Calculated properties

Q: What does HSE06 give for the O 1s level in perovskite lanthanum lutetium oxide?
A: The binding energy from the valence band top is 526.07 eV.

Q: What does r2SCAN give for the S 2p level in Cu2ZnSnS4 (CZTS) [Pmn2_1] (reference: 2H-TaS2, in space group 194)?
A: The binding energy from the valence band top is 162.24 eV, the binding energy shift is 1.43 eV, the initial state part of the shift is 1.02 eV and the screening part of the shift is 0.40 eV.

Task: estimate the r2SCAN result for the S 2p level in Ir2S3 (iridium(III) sulfide) [Pbcn] (reference: 2H-TaS2, in space group 194).
Answer: binding energy from the valence band top 162.49 eV, binding energy shift 1.68 eV, initial state part of the shift 1.61 eV and screening part of the shift 0.07 eV

Q: What does HSE06 give for the Ge 3d5/2 level in Hf3GeO8 [I-42m]?
A: The binding energy from the valence band top is 28.32 eV.

Q: What does HSE06 give for the In 3d5/2 level in YInO3 (yttrium indium oxide) [P6_3cm]?
A: The binding energy from the valence band top is 439.46 eV.

Task: estimate the HSE06 result for the Si 2p3/2 core level of Bi2Si3O9 [P63/m].
Answer: binding energy from the valence band top 99.17 eV

Task: estimate the r2SCAN result for the Sr 3d level in LaSrAsSe [R3m] (reference: strontium, in space group 225).
Answer: binding energy from the valence band top 132.69 eV, binding energy shift -1.51 eV, initial state part of the shift -2.40 eV and screening part of the shift 0.89 eV

Task: estimate the HSE06 result for the Ta 4f7/2 core level of BiTaO4 [Pnna].
Answer: binding energy from the valence band top 22.73 eV

Task: estimate the HSE06 result for the Te 3d5/2 level in Cd4TeSe3 [P-43m].
Answer: binding energy from the valence band top 568.56 eV

Task: estimate the r2SCAN result for the Sr 3d level in Aurivillius-phase strontium bismuth tantalate [Cmc2_1] (reference: strontium, in space group 225).
Answer: binding energy from the valence band top 130.92 eV, binding energy shift -3.28 eV, initial state part of the shift -4.86 eV and screening part of the shift 1.58 eV

Task: estimate the r2SCAN result for the O 1s core level of K2TiO3 [Cmcm] (reference: IrO2, in space group 136).
Answer: binding energy from the valence band top 527.73 eV, binding energy shift -2.27 eV, initial state part of the shift -3.86 eV and screening part of the shift 1.59 eV

Q: What does HSE06 give for the O 1s level in ordered inverse spinel magnesium orthotitanate?
A: The binding energy from the valence band top is 526.21 eV.

Q: What does HSE06 give for the O 1s core level of Mg2GeO4 [Fd-3m]?
A: The binding energy from the valence band top is 526.95 eV.

Task: estimate the HSE06 result for the O 1s level in orthorhombic calcium metatantalate.
Answer: binding energy from the valence band top 526.28 eV

Q: What does r2SCAN give for the S 2p core level of stibnite Sb2S3 [Pnma] (reference: 2H-TaS2, in space group 194)?
A: The binding energy from the valence band top is 160.73 eV, the binding energy shift is -0.08 eV, the initial state part of the shift is -0.09 eV and the screening part of the shift is 0.01 eV.

Q: What does r2SCAN give for the Ni 2p level in half-Heusler SnNiTh (reference: NiAl, in space group 221)?
A: The binding energy from the valence band top is 852.39 eV, the binding energy shift is -0.41 eV, the initial state part of the shift is -0.51 eV and the screening part of the shift is 0.11 eV.

Q: What does HSE06 give for the Si 2p3/2 level in chalcopyrite magnesium silicon phosphide [I-42d]?
A: The binding energy from the valence band top is 99.44 eV.

Task: estimate the r2SCAN result for the C 1s level in CdCN2 (cadmium cyanamide) [R-3m] (reference: graphite, in space group 194).
Answer: binding energy from the valence band top 285.50 eV, binding energy shift 1.10 eV, initial state part of the shift 0.20 eV and screening part of the shift 0.89 eV

Task: estimate the HSE06 result for the C 1s level in Sc4C3 [I-43d].
Answer: binding energy from the valence band top 281.01 eV

Task: estimate the HSE06 result for the Cu 2p3/2 level in wurtzite-stannite MgCu2SiS4.
Answer: binding energy from the valence band top 929.45 eV

Task: estimate the r2SCAN result for the Al 2p core level of La3AlS6 [Cmc21] (reference: aluminium, in space group 225).
Answer: binding energy from the valence band top 72.81 eV, binding energy shift 0.11 eV, initial state part of the shift -1.09 eV and screening part of the shift 1.20 eV

Q: What does r2SCAN give for the Al 2p level in AlMg2AgSe4 [I-42m] (reference: aluminium, in space group 225)?
A: The binding energy from the valence band top is 73.19 eV, the binding energy shift is 0.49 eV, the initial state part of the shift is -0.57 eV and the screening part of the shift is 1.06 eV.

Task: estimate the HSE06 result for the Ba 3d5/2 core level of Ba2CuSi2O7 [P-421m].
Answer: binding energy from the valence band top 773.39 eV